First-principles data

MgZnSe₂ in P4/mmm; PBE; unit cell volume 80.64 Å³; number of formula units Z 1
AlVO₄ in F-43m; PBEsol; unit cell volume (Z = 4) 508.9 Å³; volume per atom 21.20 Å³
ordered In₀.₅Ga₀.₅N in Pmc2₁; GFN1-xTB (tight binding); unit cell volume 119.0 Å³; number of atoms in the cell 8
Rb2AcLaSe4 in P2/m; PBEsol; unit cell volume (8 atoms) 273.2 Å³; volume per atom 34.15 Å³